- Ir<sub>3</sub>CuAl<sub>4</sub> (Im-3m, No. 229): r2SCAN meta-GGA total magnetic moment per atom 0.00 μ_B/atom
- Hf<sub>2</sub>Co<sub>2</sub>Al (Immm, No. 71): r2SCAN meta-GGA intensity reflection coefficient at 450 nm 52 %, intensity reflection coefficient at 550 nm 54 %, intensity reflection coefficient at 633 nm 58 %, intensity reflection coefficient at 650 nm 58 %
- Mg<sub>2</sub>ZnTeO<sub>6</sub> (R3, No. 146), at 300 K: r2SCAN meta-GGA phonon thermal conductivity along the a axis 7.2 W/m·K, κ<sub>L</sub>,b 7.2 W/m·K, lattice thermal conductivity κ<sub>l</sub> in the c direction 6.9 W/m·K
- spinel cobalt rhodium oxide, at 600 K: r2SCAN+U heat-carrier mean free path (median) 75 nm, median v<sub>g</sub> (heat carriers) 3.2 km s⁻¹, median lifetime of heat-carrying phonons 18 ps
- ordered zincblende SiGe, interstitial bromine (Br<sub>i</sub>) diffusion, charge state -1: RPA+ on r2SCAN's orbitals (remark: r2SCAN's gap at that k-point is only 0.33 eV in one structure, and the RPA is unsure at small gaps; not checked against measurements) migration barrier in all three dimensions 1.30 eV
- Cd<sub>2</sub>SeS (P3m1, No. 156), sulfur self-interstitial (S<sub>i</sub>), in the growth that favours it most: r2SCAN+rVV10 with HSE06 band edges formation energy at the VBM for charge state +2 1.33 eV, formation energy at the VBM for charge state +1 1.13 eV, formation energy at the VBM for charge state 0 1.40 eV, formation energy at the VBM for charge state -2 4.97 eV
- Fe<sub>3</sub>CoPt<sub>6</sub> (P2<sub>1</sub>/m, No. 11): r2SCAN meta-GGA DOS at E<sub>F</sub> with SOC 0.53 per eV per atom, spin-orbit-corrected cohesive energy E<sub>coh</sub> 5.17 eV atom⁻¹
- TiIrPtAl (I-4m2, No. 119): r2SCAN meta-GGA EFG V<sub>zz</sub> (Ti) -0.73 ×10²¹ V/m², asymmetry parameter of the electric field gradient at Ti 0.00, unsigned quadrupole coupling constant (QCC) of Ti 4.37 MHz, highest pure quadrupole resonance frequency of titanium 0.937 MHz, EFG V<sub>zz</sub> (Al) 0.62 ×10²¹ V/m², asymmetry parameter of the electric field gradient at Al 0.00
- HfRuRh2B (P4/mmm): r2SCAN meta-GGA CIELAB lightness 73, CIE a* 5, CIELAB b* -6, CIELAB chroma C* 8
- O (P42/mnm), at 1.5 GPa: r2SCAN+D3(BJ)-ATM max. atomic spin moment m<sub>s</sub> 0.658 μB
- Pt<sub>8</sub>Ga<sub>2</sub>Si (C2/m, No. 12): r2SCAN meta-GGA distance between the nearest platinum and silicon atoms 2.41 angstrom, distance between the nearest platinum and gallium atoms 2.52 angstrom
- Ra<sub>3</sub>Ga<sub>2</sub>O<sub>5</sub>F<sub>2</sub> (I4/mmm, No. 139): r2SCAN meta-GGA ΔH<sub>f</sub> -2.78 eV atom⁻¹
- InAl<sub>3</sub>N<sub>4</sub> (Cm, No. 8), neutral indium monovacancy (V<sub>In</sub>), In-rich: r2SCAN meta-GGA formation energy of the unrelaxed defect 6.06 eV, change in net magnetic moment 3 μB
- La<sub>2</sub>MnAuC (P4/mmm, No. 123): r2SCAN meta-GGA bare plasma frequency ω<sub>pl</sub> 2.96 eV, root-mean-square Fermi velocity 3.40 ×10⁵ m/s, figure of merit ρ<sub>0λ</sub> 21.4 ×10⁻¹⁶ Ω m², minimum plasma frequency 2.57 eV, largest principal plasma frequency 3.14 eV, ρλ product along the best axis 19.7 ×10⁻¹⁶ Ω m²
- RhPtP (Pcca, No. 54): r2SCAN meta-GGA DOS at E<sub>F</sub> with SOC 0.41 per eV per atom, spin-orbit-corrected cohesive energy E<sub>coh</sub> 5.17 eV atom⁻¹
- MgHfZr (P4/nmm, No. 129): r2SCAN meta-GGA average QTAIM atomic volume of Mg 15.7 Å³, average QTAIM atomic volume of Hf 22.3 Å³, average QTAIM atomic volume of Zr 29.7 Å³
- CaU2Si2O10(OH)2·5H2O (P21): r2SCAN meta-GGA ΔH<sub>f</sub> -2.08 eV atom⁻¹
- GdICl<sub>2</sub> (P2<sub>1</sub>/m, No. 11): r2SCAN meta-GGA G-modulus 12 GPa, Young's modulus 29 GPa
- ScCo<sub>4</sub>Sb<sub>2</sub> (P4<sub>2</sub>/mnm, No. 136): r2SCAN + spin-orbit coupling magnetic anisotropy constant K 1.54 MJ/m³, MCA energy 0.26 meV per magnetic atom, anisotropy field B<sub>a</sub> 5.9 T, magnetic hardness parameter 2.13, upper limit of the energy product 85 kJ/m³, magnetization due to electron spin 0.65 T
- monoclinic Cu2 Hg1 Se2 Sn1 Te2 (C2, no. 5): HSE06 + spin-orbit coupling maximum hole effective mass over all directions 0.74 mₑ, valence-band density-of-states effective mass 0.52 mₑ, hole effective density of states (Nv) at 300 K 9.3e+18 cm⁻³
- La<sub>3</sub>Ni<sub>4</sub>P<sub>4</sub>O<sub>2</sub> (I4/mmm, No. 139), (001) surface plane, terminated by a half-occupied layer of O over La: r2SCAN meta-GGA directionally averaged tensile surface stress 2.5 N/m
- Rb3Ac2PuSe6 (C2/m): r2SCAN+rVV10 E_above_hull 7 meV per atom, cohesive energy per atom 4.50 eV atom⁻¹, theoretical density 5.72 g cm⁻³, ΔH<sub>f</sub> (incl. SOC) -1.986 eV atom⁻¹
- Nb<sub>3</sub>Mo<sub>2</sub>Pd (P4/mmm, No. 123): r2SCAN meta-GGA real part of the dielectric function at 633 nm -7.4, imaginary dielectric function ε<sub>2</sub>(633 nm) 38
- CuBS<sub>2</sub> (I-42d, No. 122), negative charge carriers (e⁻): r2SCAN + spin-orbit coupling peak thermoelectric power factor per relaxation time at 300 K 11 ×10¹⁰ W/(m K² s), peak thermoelectric power factor per relaxation time at 600 K 34 ×10¹⁰ W/(m K² s), peak thermoelectric power factor per relaxation time at 900 K 59 ×10¹⁰ W/(m K² s)